With PBE, we obtain for full-Heusler VNi₂Sn a unit-cell volume of 221.0 Å³, a number of formula units Z of 4 and a volume per atom of 13.81 Å³. With r²SCANh, we obtain for Ca₇MgGe₁₆O₄₀ (Cm) a unit cell volume of 1364 Å³ and a number of atoms in the cell of 128. With PBEsol, we obtain for ordered Hf₀.₅Zr₀.₅O₂ (P2₁) a cell volume V (12 atoms) of 132.7 Å³. Calculations on wurtz-kesterite Ag₂CdSnS₄ with r²SCAN+rVV10 yield a volume of the conventional unit cell (Z = 2) of 387.7 Å³ and a volume per atom of 24.23 Å³. Calculations on Bi₂TaNbO₈ (P2) with PBEsol yield a volume of the unit cell of 157.4 Å³ and a number of formula units Z of 1. Calculations on MgAg₄Au₅ (P4/mmm) with r2SCAN yield a unit-cell volume (10 atoms) of 175.5 Å³. Calculations on Mg₂MnTaN₄ (P2/m) with r2SCAN yield a volume of the unit cell (8 atoms) of 81.12 Å³ and a volume per atom of 10.14 Å³. Calculations on Cs2CdSe2O6 (R-3m) with PBEsol yield a cell volume V (hexagonal axes) of 608.4 Å³, a number of atoms in the cell of 33 and a volume per atom of 18.44 Å³. With r²SCAN+rVV10, we obtain for BaSr₂PbI₈ (P2/m) a unit cell volume of 565.1 Å³ and a number of formula units Z of 1. With HSEsol, we obtain for Cs₂SrPbI₆ (P4/mmm) a cell volume V of 502.4 Å³, a number of atoms in the cell of 10 and a volume per atom of 50.24 Å³. Calculations on TaMoCo₂ (Cmmm) with LDA yield a cell volume of 101.7 Å³, a number of formula units Z of 2 and a volume per atom of 12.72 Å³. Calculations on La2Ir2Au (P2/m) with HSE06 yield a unit cell volume of 117.9 Å³ and a number of formula units Z of 1. Calculations on ZnGeN2 (I-42d) with r2SCAN yield a volume of the conventional unit cell of 181.1 Å³ and a number of atoms in the cell of 16. Calculations on Cu₇Ag (Fm3̄m) with r2SCAN yield a unit-cell volume of 391.4 Å³ and a number of formula units Z of 4. Calculations on Cs₂Se₃ (Cmc2₁) with PBE yield a cell volume of 809.0 Å³, a number of formula units Z of 4 and a volume per atom of 40.45 Å³. Calculations on Sc₂NbSi₂ (P4/mbm) with LDA yield a conventional cell volume of 170.2 Å³ and a number of formula units Z of 2. With r2SCAN, we obtain for rock-salt TaC (Fm3̄m) a unit-cell volume (Z = 4) of 88.85 Å³. With r2SCAN, we obtain for MgRuNi₂C (P4/mmm) a cell volume of 57.63 Å³ and a number of formula units Z of 1. With WC, we obtain for K₂BaGeO₄ (I4̄) a volume of the conventional unit cell (16 atoms) of 321.0 Å³. Calculations on NbN (Fm3̄m) with WC yield a unit cell volume of 83.90 Å³ and a number of atoms in the cell of 8. Calculations on SbAsF6 (Pm) with PBE+D3(BJ) (remark: doubtful) yield a volume of the conventional unit cell (Z = 1) of 133.5 Å³ and a volume per atom of 16.68 Å³. Calculations on Ti₄CoPd (P4/mmm) with SOGGA yield a unit cell volume of 87.21 Å³, a number of atoms in the cell of 6 and a volume per atom of 14.53 Å³. Calculations on CsCNS (Pnma) with PBEsol yield a unit cell volume of 409.8 Å³ and a number of atoms in the cell of 16. With HSE06, we obtain for Mg₈ZnN₆ (P6₃/mcm) a volume of the unit cell (30 atoms) of 371.4 Å³ and a volume per atom of 12.38 Å³. Calculations on CuPN₂ (I4̄2d) with vdW-DF-cx yield a unit cell volume (Z = 4) of 155.4 Å³. Calculations on Si₆Ge₅Sn (P3m1) with r2SCAN yield a conventional cell volume (12 atoms) of 268.4 Å³ and a volume per atom of 22.36 Å³. With PBEsol+D3(BJ), we obtain for In4AlP2Sb3 (R3m) a cell volume V (hexagonal axes) of 863.0 Å³ and a number of formula units Z of 3. Calculations on MnRhB (Amm2) with r2SCAN yield a volume of the conventional unit cell (42 atoms) of 473.3 Å³. Calculations on fluorite-type PtSn₂ (Fm3̄m) with OFR2 yield a cell volume V (12 atoms) of 269.3 Å³. With PET-MAD-S 1.6 (machine-learned potential), we obtain for Cu₂ZnGeSe₄ (Ama2) a conventional cell volume of 699.0 Å³ and a number of atoms in the cell of 32. With r²SCAN+rVV10, we obtain for Ba₂GaAsN (P2₁/m) a unit-cell volume of 259.6 Å³, a number of atoms in the cell of 10 and a volume per atom of 25.96 Å³. With r2SCAN, we obtain for LaAcTi₂O₆ (R32) a cell volume V (hexagonal axes, Z = 3) of 379.2 Å³.